Calculated properties

W4Ag in I4/mmm / r2SCAN+SOC / calculated E_g: 0.00 eV